DFT results

With MS-B86bl, we obtain for InAl2P2Bi (space group Cm) a volume of the conventional unit cell (Z = 2) of 310.3 Å³.
Calculations on La₆PSb₅ (space group C2/m, #12) with DFT-PBEsol yield a volume of the conventional unit cell of 776.6 Å³ and a number of atoms in the cell of 24.
With DFT-r2SCAN, we obtain for KSc₄As₃Te₂ (space group R3̄m, #166) a volume of the conventional unit cell (hexagonal axes) of 1480 Å³, a number of formula units Z of 6 and a volume per atom of 24.66 Å³.
Calculations on HfZrN₂O (space group I4mm, #107) with DFT-PBEsol yield a volume of the conventional unit cell (10 atoms) of 173.2 Å³.